Calculations on trigonal LiORbS (space group P3m1) with SevenNet-0 (machine-learned potential) yield a conventional cell volume of 196.5 Å³ and a number of formula units Z of 2.
Calculations on orthorhombic NbO4W (space group Cmmm) with PET-OMat-S (machine-learned potential) (remark: doubtful: it relaxed to a cell whose proportions differ from the given one's by over 8%) yield a conventional cell volume of 148.4 Å³ and a number of atoms in the cell of 12.
With PET-MAD-S 1.6 (machine-learned potential), we obtain for Au2ZnSiS2Te2 (space group C2) a conventional cell volume (Z = 2) of 394.5 Å³.
With TM, we obtain for rhombohedral PtSe (space group R3m) a conventional cell volume (hexagonal axes, Z = 9) of 339.6 Å³.
Calculations on SnGe4Si7 (space group P3m1) with DFT (PBEsol) yield a conventional cell volume (Z = 1) of 264.0 Å³ and a volume per atom of 22.00 Å³.
With HSE06 hybrid DFT, we obtain for monoclinic N12P5Sr9 (space group C2/m) a conventional cell volume (Z = 4) of 1630 Å³ and a volume per atom of 15.67 Å³.
With HSE06 hybrid DFT, we obtain for orthorhombic La4P3Sb (space group Cmmm) a conventional cell volume of 469.8 Å³ and a number of formula units Z of 2.
With DFT (PBEsol), we obtain for rhombohedral AuH6Ta (space group R-3m) a conventional cell volume (hexagonal axes) of 164.2 Å³ and a number of atoms in the cell of 24.
With DFT-LDA, we obtain for NaLiTa2O6 (space group Pmm2) a conventional cell volume of 121.2 Å³ and a number of formula units Z of 1.
With PBEsol+SOC, we obtain for trigonal N2SeTh2 (space group P-3m1) a conventional cell volume (5 atoms) of 98.41 Å³.
With DFT (PBE), we obtain for C15 Al2Sc a conventional cell volume of 436.9 Å³, a number of atoms in the cell of 24 and a volume per atom of 18.20 Å³.
Calculations on rhombohedral O3SiSn (space group R-3) with DFT-LDA (remark: doubtful: it relaxed to a cell whose proportions differ from the given one's by over 8%) yield a conventional cell volume (hexagonal axes, 30 atoms) of 387.0 Å³.
With DFT-LDA, we obtain for cubic calcium oxide (CaO) (space group Pm-3m) a conventional cell volume of 23.13 Å³ and a number of atoms in the cell of 2.
Calculations on Ag2InAlS2Se2 (space group C2) with HSE06 hybrid DFT yield a conventional cell volume of 395.2 Å³ and a number of formula units Z of 2.
Calculations on cubic Al2LiNi (space group Fm-3m) with DFT (PBEsol) yield a conventional cell volume of 198.3 Å³, a number of atoms in the cell of 16 and a volume per atom of 12.39 Å³.
With r2SCAN+rVV10, we obtain for monoclinic Pa2RbS8Sb (space group Cm) a conventional cell volume of 606.2 Å³ and a number of formula units Z of 2.
Calculations on orthorhombic Hf2NScZr (space group Cmcm) with DFT (PBE) yield a conventional cell volume of 377.1 Å³, a number of formula units Z of 4 and a volume per atom of 18.85 Å³.
Calculations on trigonal BInPSb (space group P3m1) with DFT (PBEsol) yield a conventional cell volume (Z = 1) of 85.87 Å³.
With r2SCAN+rVV10, we obtain for tetragonal CuN2P (space group I-42d) a conventional cell volume of 152.0 Å³ and a number of formula units Z of 4.
With DFT (PBEsol), we obtain for rhombohedral CrHgO2 (space group R-3m) a conventional cell volume (hexagonal axes, Z = 3) of 158.9 Å³ and a volume per atom of 13.25 Å³.
Calculations on tetragonal CuH2Li (space group P4/mmm) with LAK yield a conventional cell volume (Z = 1) of 33.76 Å³.
With r2SCAN meta-GGA, we obtain for antiperovskite CMgNi3 (remark: doubtful: the cells may be in different spin or electronic states, so their differences needn't come from the stated change) a conventional cell volume (Z = 1) of 54.14 Å³ and a volume per atom of 10.83 Å³.
Calculations on monoclinic germanium tetrafluoride (GeF4) (space group C2/c) with PET-MAD-S 1.6+D3(BJ) (machine-learned potential) yield a conventional cell volume (Z = 4) of 275.0 Å³.
With r2SCAN meta-GGA, we obtain for hexagonal B4NpV (space group P6/mmm) a conventional cell volume of 56.88 Å³, a number of formula units Z of 1 and a volume per atom of 9.480 Å³.
Calculations on cementite (Fe3C) (space group Pnma) with DFT (PBE) yield a conventional cell volume of 153.4 Å³ and a number of atoms in the cell of 16.
Calculations on triclinic BrINiSe6 (space group P1) with DFT-LDA yield a conventional cell volume of 217.1 Å³ and a number of formula units Z of 1.
Calculations on monoclinic B2Br5Cl (space group Pm) with rev-vdW-DF2 yield a conventional cell volume of 235.4 Å³ and a number of atoms in the cell of 8.
With PBE+D4, we obtain for cubic potassium thioantimonate (K3SbS4) (space group I-43m) a conventional cell volume of 456.1 Å³ and a number of formula units Z of 2.
With PET-OMat-S (machine-learned potential), we obtain for InGaAl3Sb5 (space group R3m) a conventional cell volume (hexagonal axes, 30 atoms) of 941.5 Å³.
With MACE-MPA-0 (machine-learned potential), we obtain for trigonal MgS2Se2Zn3 (space group P3m1) a conventional cell volume of 182.3 Å³ and a number of formula units Z of 1.
Calculations on rhombohedral FeTi2V3 (space group R-3m) with r2SCAN meta-GGA yield a conventional cell volume (hexagonal axes, Z = 3) of 252.3 Å³ and a volume per atom of 14.02 Å³.
With r2SCAN+rVV10, we obtain for cubic AuIn2Pd (space group Fm-3m) a conventional cell volume (Z = 4) of 293.4 Å³.